DFT results

According to r²SCAN+D3(BJ), Sn$_3$Se$_4$Te$_2$ [No. 164] has a density of states within about 0.2 eV of the Fermi level of 0.151 states/eV per atom.
According to r²SCAN+U+rVV10, MnZr$_2$Cl$_6$ [No. 164] (temperature: 300) (remark: without scattering by spins) has a lattice thermal conductivity in its best direction at 300 K by the Boltzmann equation in r2SCAN+U of 20.78 W/(m K), a mean lattice thermal conductivity with one isotope of each element at 300 K by the Boltzmann equation in r2SCAN+U of 15.00 W/(m K), a lattice thermal conductivity along a at 300 K by the Boltzmann equation in r2SCAN+U of 20.78 W/(m K), a lattice thermal conductivity along b at 300 K by the Boltzmann equation in r2SCAN+U of 20.78 W/(m K) and a lattice thermal conductivity along c at 300 K by the Boltzmann equation in r2SCAN+U of 0.86 W/(m K).
According to r²SCAN+U+rVV10, Na2V3Br8 [R-3m] has an energy above hull of 31 meV/atom and a density of 3.97 g/cm³.
At the GGA-PBEsol level, InRh2Si [P4/mmm] shows a resistivity at 300 K of 14.2 μΩ cm.
According to r²SCAN+rVV10 with HSE06 band edges, the H$_{\mathrm{i}}$ defect in SrSb$_2$F$_{12}$ [No. 2] (remark: further charges may be stable) has a zero phonon line (hole capture at charge -1) of 5.07 eV, a relaxation energy (hole capture at charge -1) of 1.76 eV, a mean phonon energy (hole capture at charge -1) of 47 meV, a lower bound on the Huang Rhys factor (hole capture at charge -1) of 37.7, a classical barrier to nonradiative capture (hole capture at charge -1) of 1.55 eV and an emission peak if radiative (hole capture at charge -1) of 3.31 eV.
According to PBE0, the Li$_{\mathrm{Zn}}$-V$_{\mathrm{Zn}}$ complex in InGaZnO$_4$ [No. 10] (ordered alloy) has a transition level above valence band (-2/-3) of 2.20 eV.
According to HSE06+D3(BJ), Nb$_2$WSe$_6$ [No. 12] has a computed band gap of 0.00 eV.
At the r²SCAN+rVV10 with HSE06 band edges level, Fm-3m CeO2(110) on Pnma SrTa2O6(100) shows a valence offset (film less substrate) of 1.49 eV and a conduction offset (film less substrate) of 0.168 eV.
At the r²SCAN level, Mg$_3$CoPd$_{12}$ [No. 123] shows a states at the Fermi level of 0.94 per eV per atom.
According to r²SCAN+D3(BJ), SbSe [No. 44] has a volume of 29.1 Å³ per atom.
According to r²SCAN, the (101) surface of Sn4S5 [I4/m] has a surface ionization energy of 4.90 eV.
According to r²SCAN, LaNi$_2$GeAs [No. 107] has an energy of formation of -0.82 eV per atom.